Simulation summary

r2SCAN and HSE06 predicts that NbGd3O7 (Pnma) has a max. polar LO freq. of 874 cm⁻¹.